Computed values

rhombohedral Ba6SnNb4O18 [R-3m, rhombohedral], valence-band holes / HSE06 with spin–orbit coupling / highest power factor over relaxation time (300 K) 14 ×10¹⁰ W/(m K² s) / highest power factor over relaxation time (600 K) 20 ×10¹⁰ W/(m K² s) / highest power factor over relaxation time (900 K) 23 ×10¹⁰ W/(m K² s)
PuBr3-type NdBr3, valence-band holes / hybrid DFT (HSE06) / highest power factor over relaxation time (300 K) 6.5 ×10¹⁰ W/(m K² s) / highest power factor over relaxation time (600 K) 16 ×10¹⁰ W/(m K² s) / highest power factor over relaxation time (900 K) 29 ×10¹⁰ W/(m K² s)
orthorhombic CdZn3O4 [Pmn21, orthorhombic], valence-band holes / HSE06 with spin–orbit coupling / highest power factor over relaxation time (with a coefficient of at least 100 microvolt per K, 300 K) 12 ×10¹⁰ W/(m K² s)
orthorhombic LaGaOS2 [Pbcm, orthorhombic], conduction electrons / HSE06 with spin–orbit coupling / highest power factor over relaxation time (300 K) 3.4 ×10¹⁰ W/(m K² s) / highest power factor over relaxation time (600 K) 10 ×10¹⁰ W/(m K² s) / highest power factor over relaxation time (900 K) 19 ×10¹⁰ W/(m K² s)
monoclinic Ba2MgSi2O7 [C2/c, monoclinic], conduction electrons / r²SCAN with spin–orbit coupling / highest power factor over relaxation time (300 K) 2.8 ×10¹⁰ W/(m K² s) / highest power factor over relaxation time (600 K) 7.4 ×10¹⁰ W/(m K² s) / highest power factor over relaxation time (900 K) 12 ×10¹⁰ W/(m K² s)
rhombohedral ZnTiO3 [R-3c, rhombohedral], valence-band holes / r²SCAN with spin–orbit coupling / highest power factor over relaxation time (300 K) 20 ×10¹⁰ W/(m K² s) / highest power factor over relaxation time (600 K) 53 ×10¹⁰ W/(m K² s) / highest power factor over relaxation time (900 K) 78 ×10¹⁰ W/(m K² s)
triclinic CaAgP3O9 [P-1, triclinic], conduction electrons / r²SCAN with spin–orbit coupling / highest power factor over relaxation time (300 K) 3.2 ×10¹⁰ W/(m K² s) / highest power factor over relaxation time (600 K) 8.6 ×10¹⁰ W/(m K² s) / highest power factor over relaxation time (900 K) 15 ×10¹⁰ W/(m K² s)
Sn3O4 [P42/mbc], electrons / HSE06 with spin–orbit coupling / highest power factor over relaxation time (with a coefficient of at least 100 microvolt per K, 300 K) 2.3 ×10¹⁰ W/(m K² s) / highest power factor over relaxation time (with a coefficient of at least 100 microvolt per K, 600 K) 8.4 ×10¹⁰ W/(m K² s)
Rb2KInF6 [I4/m], holes / r²SCAN with spin–orbit coupling (remark: The holes are so heavy that they may hop rather than move in bands, which the calculation assumes) / highest power factor over relaxation time (300 K) 20 ×10¹⁰ W/(m K² s) / highest power factor over relaxation time (600 K) 17 ×10¹⁰ W/(m K² s) / highest power factor over relaxation time (900 K) 14 ×10¹⁰ W/(m K² s)
orthorhombic CdBeS2 [Pmc21, orthorhombic], valence-band holes / r²SCAN with spin–orbit coupling / highest power factor over relaxation time (300 K) 5.9 ×10¹⁰ W/(m K² s) / highest power factor over relaxation time (600 K) 18 ×10¹⁰ W/(m K² s) / highest power factor over relaxation time (900 K) 36 ×10¹⁰ W/(m K² s)
tetragonal CuZn2GaS4 [I-42m, tetragonal], valence-band holes / HSE06 with spin–orbit coupling / highest power factor over relaxation time (300 K) 18 ×10¹⁰ W/(m K² s) / highest power factor over relaxation time (600 K) 48 ×10¹⁰ W/(m K² s) / highest power factor over relaxation time (900 K) 73 ×10¹⁰ W/(m K² s)
orthorhombic Ba5P4 [Cmce, orthorhombic], valence-band holes / HSE06 with spin–orbit coupling / highest power factor over relaxation time (with a coefficient of at least 100 microvolt per K, 300 K) 5.6 ×10¹⁰ W/(m K² s)
orthorhombic Hf(SO4)2 [Pnma, orthorhombic], valence-band holes / r²SCAN with spin–orbit coupling (remark: The holes are so heavy that they may hop rather than move in bands, which the calculation assumes) / highest power factor over relaxation time (300 K) 8.5 ×10¹⁰ W/(m K² s) / highest power factor over relaxation time (600 K) 10 ×10¹⁰ W/(m K² s)
rhombohedral MgCdS2 [R3m, rhombohedral], valence-band holes / HSE06 with spin–orbit coupling / highest power factor over relaxation time (300 K) 13 ×10¹⁰ W/(m K² s) / highest power factor over relaxation time (600 K) 31 ×10¹⁰ W/(m K² s) / highest power factor over relaxation time (900 K) 52 ×10¹⁰ W/(m K² s)
monoclinic NbBr4 [C2/m, monoclinic], valence-band holes / HSE06 with spin–orbit coupling (remark: The holes are so heavy that they may hop rather than move in bands, which the calculation assumes) / highest power factor over relaxation time (300 K) 6.2 ×10¹⁰ W/(m K² s) / highest power factor over relaxation time (600 K) 4.6 ×10¹⁰ W/(m K² s) / highest power factor over relaxation time (900 K) 6.5 ×10¹⁰ W/(m K² s)
orthorhombic CuCoZrS4 [Imma, orthorhombic], conduction electrons / r²SCAN with spin–orbit coupling (remark: The undoped crystal's own electrons and holes change the coefficient by 10 μV/K or more up to 10¹⁸ per cm³ at 300 K, up to 10²⁰ at 600 K and up to 10²⁰ at 900 K, and the second set's often at heavier doping and lower temperature too. Those values hang on the gap, and on giving electrons and holes the same relaxation time. r2SCAN usually makes a gap too narrow) / highest power factor over relaxation time (with a coefficient of at least 100 microvolt per K, 300 K) 15 ×10¹⁰ W/(m K² s)
rhombohedral SbSiSe3 [R-3, rhombohedral], conduction electrons / r²SCAN with spin–orbit coupling (remark: The undoped crystal's own electrons and holes change the coefficient by 10 μV/K or more up to 10¹⁸ per cm³ at 900 K, and the second set's often at heavier doping and lower temperature too. Those values hang on the gap, and on giving electrons and holes the same relaxation time. r2SCAN usually makes a gap too narrow. HSE06 gives these bands a gap of 0.89 eV) / highest power factor over relaxation time (with a coefficient of at least 100 microvolt per K, 300 K) 2.0 ×10¹⁰ W/(m K² s)
tetragonal Cu2InGaTe4 [I-42m, tetragonal], conduction electrons / r²SCAN with spin–orbit coupling (remark: The undoped crystal's own electrons and holes change the coefficient by 10 μV/K or more up to 10¹⁸ per cm³ at 300 K, up to 10¹⁹ at 600 K and up to 10¹⁹ at 900 K, and the second set's often at heavier doping and lower temperature too. Those values hang on the gap, and on giving electrons and holes the same relaxation time. r2SCAN usually makes a gap too narrow. HSE06 gives these bands a gap of 0.62 eV) / highest power factor over relaxation time (with a coefficient of at least 100 microvolt per K, 900 K) 22 ×10¹⁰ W/(m K² s)
orthorhombic Mg2TaN3 [Cmc21, orthorhombic], conduction electrons / r²SCAN with spin–orbit coupling / highest power factor over relaxation time (300 K) 8.5 ×10¹⁰ W/(m K² s) / highest power factor over relaxation time (600 K) 24 ×10¹⁰ W/(m K² s) / highest power factor over relaxation time (900 K) 36 ×10¹⁰ W/(m K² s)
monoclinic Ba7Bi4O [C2/m, monoclinic], valence-band holes / r²SCAN with spin–orbit coupling (remark: The undoped crystal's own electrons and holes change the coefficient by 10 μV/K or more up to 10¹⁸ per cm³ at 600 K and up to 10¹⁹ at 900 K, and the second set's often at heavier doping and lower temperature too. Those values, of which some even have their sign reversed, hang on the gap, and on giving electrons and holes the same relaxation time. r2SCAN usually makes a gap too narrow. HSE06 gives these bands a gap of 1.09 eV) / highest power factor over relaxation time (300 K) 6.1 ×10¹⁰ W/(m K² s) / highest power factor over relaxation time (600 K) 5.8 ×10¹⁰ W/(m K² s) / highest power factor over relaxation time (900 K) 5.5 ×10¹⁰ W/(m K² s)
rock-salt CaTe [Fm-3m], holes / r²SCAN with spin–orbit coupling / highest power factor over relaxation time (300 K) 5.0 ×10¹⁰ W/(m K² s) / highest power factor over relaxation time (600 K) 13 ×10¹⁰ W/(m K² s) / highest power factor over relaxation time (900 K) 23 ×10¹⁰ W/(m K² s)
TlHP2O7 [P21/c], electrons / HSE06 with spin–orbit coupling / highest power factor over relaxation time (300 K) 3.0 ×10¹⁰ W/(m K² s) / highest power factor over relaxation time (600 K) 8.3 ×10¹⁰ W/(m K² s) / highest power factor over relaxation time (900 K) 14 ×10¹⁰ W/(m K² s)
monoclinic Te2O5 [P21, monoclinic], conduction electrons / HSE06 with spin–orbit coupling / highest power factor over relaxation time (300 K) 5.8 ×10¹⁰ W/(m K² s) / highest power factor over relaxation time (600 K) 15 ×10¹⁰ W/(m K² s) / highest power factor over relaxation time (900 K) 24 ×10¹⁰ W/(m K² s)
monoclinic Ca2YNbO6 [P21/c, monoclinic], valence-band holes / HSE06 with spin–orbit coupling / highest power factor over relaxation time (300 K) 19 ×10¹⁰ W/(m K² s)
orthorhombic Tb3WB7 [Cmcm, orthorhombic], conduction electrons / hybrid DFT (HSE06) / highest power factor over relaxation time (300 K) 7.6 ×10¹⁰ W/(m K² s) / highest power factor over relaxation time (600 K) 16 ×10¹⁰ W/(m K² s) / highest power factor over relaxation time (900 K) 14 ×10¹⁰ W/(m K² s)
Cd4ZnO5 [R3m], electrons / HSE06 with spin–orbit coupling / highest power factor over relaxation time (300 K) 1.6 ×10¹⁰ W/(m K² s) / highest power factor over relaxation time (600 K) 4.5 ×10¹⁰ W/(m K² s) / highest power factor over relaxation time (900 K) 8.1 ×10¹⁰ W/(m K² s)
monoclinic Sn(BF4)2 [C2/m, monoclinic], conduction electrons / HSE06 with spin–orbit coupling / highest power factor over relaxation time (300 K) 4.5 ×10¹⁰ W/(m K² s) / highest power factor over relaxation time (600 K) 11 ×10¹⁰ W/(m K² s) / highest power factor over relaxation time (900 K) 16 ×10¹⁰ W/(m K² s)
hexagonal CsDyS2 [P63/mmc, hexagonal], conduction electrons / hybrid DFT (HSE06) / highest power factor over relaxation time (300 K) 11 ×10¹⁰ W/(m K² s) / highest power factor over relaxation time (600 K) 30 ×10¹⁰ W/(m K² s) / highest power factor over relaxation time (900 K) 51 ×10¹⁰ W/(m K² s)
monoclinic MgSnAsP [Cc, monoclinic], conduction electrons / HSE06 with spin–orbit coupling / highest power factor over relaxation time (300 K) 16 ×10¹⁰ W/(m K² s) / highest power factor over relaxation time (600 K) 51 ×10¹⁰ W/(m K² s) / highest power factor over relaxation time (900 K) 86 ×10¹⁰ W/(m K² s)
monoclinic RbPO3 [P21/c, monoclinic], conduction electrons / r²SCAN with spin–orbit coupling / highest power factor over relaxation time (300 K) 2.9 ×10¹⁰ W/(m K² s) / highest power factor over relaxation time (600 K) 8.3 ×10¹⁰ W/(m K² s) / highest power factor over relaxation time (900 K) 15 ×10¹⁰ W/(m K² s)
stibioclaudetite (SbAsO3) [P21/c], holes / HSE06 with spin–orbit coupling / highest power factor over relaxation time (300 K) 15 ×10¹⁰ W/(m K² s) / highest power factor over relaxation time (600 K) 25 ×10¹⁰ W/(m K² s) / highest power factor over relaxation time (900 K) 28 ×10¹⁰ W/(m K² s)
orthorhombic Li(NH3)I [Cmc21, orthorhombic], valence-band holes / HSE06 with spin–orbit coupling / highest power factor over relaxation time (300 K) 7.8 ×10¹⁰ W/(m K² s) / highest power factor over relaxation time (600 K) 18 ×10¹⁰ W/(m K² s) / highest power factor over relaxation time (900 K) 24 ×10¹⁰ W/(m K² s)